First-principles data

Within r2SCAN, Cs₂SmReN₄ [P2₁/m, No. 11] (remark: 4f moments left out) is found to have a magnetic moment of 0.00 μB per formula unit. BaMgSi [P4/nmm, No. 129] was studied in PBE, where its magnetic moment equals 0.00 μB per formula unit. RaBaPtTe [F4̄3m, No. 216] was studied in r2SCAN, where its magnetic moment equals 0.00 μB per formula unit. ThCr2Si2-type LaCo2Si2 [I4/mmm] was studied in r2SCAN, where its magnetic moment equals 0.00 μB per formula unit. Li₂CdSiS₄ [Pna2₁, No. 33] was studied in HSEsol, where its magnetic moment equals 0.00 μB per formula unit. Mg₂ZrFeRh₄ [P4/mmm, No. 123] was studied in r2SCAN, where its magnetic moment equals 4.26 μB per formula unit. Within PBEsol, GdFe₂Si₂ [I4/mmm, No. 139] is found to have a magnetic moment of 0.00 μB per formula unit. TiTaSi [Fddd, No. 70] was studied in revTPSS, where its magnetic moment equals 0.00 μB per formula unit. SrRh₂B₂ [I4/mmm, No. 139] was studied in PBE, where its magnetic moment equals 0.00 μB per formula unit. tau1-Fe₃Al₃Si₂ was studied in r2SCAN, where its magnetic moment equals 0.00 μB per formula unit. Within r2SCAN, cerium oxytelluride [I4/mmm, No. 139] is found to have a magnetic moment of 2.0 μB per formula unit. Sn₅C₆Te₃ [P3m1, No. 156] was studied in r2SCAN+rVV10, where its magnetic moment equals 0.00 μB per formula unit.